Within DFT-r2SCAN, a F-for-O substitution complexed with a Hf vacancy in baddeleyite-type hafnium dioxide is found to have a lowest energy found relative to the nearest-neighbour configuration for defects 4.87 Å apart in charge state -3 of 1.06 eV and a lowest energy found relative to the nearest-neighbour configuration for defects 4.98 Å apart in charge state -3 of 1.12 eV.